Simulation summary

At the r2SCAN meta-GGA level, Sr2HoReO6 [Fm-3m] shows a mass density of 7.37 g/cc. According to r2SCAN shifted to the HSE06 gap, CaPaWO6 [P-31c] has a static refractive index n(0) of 2.30, an electronic dielectric constant of 5.30, a refractive index at 589 nm of 2.42, a birefringence Δn at long wavelengths of 0.483, a birefringence Δn at 589 nm of 0.789 and a direct-transition absorption onset at α = 1 × 10⁴ cm⁻¹ of 1.28 eV.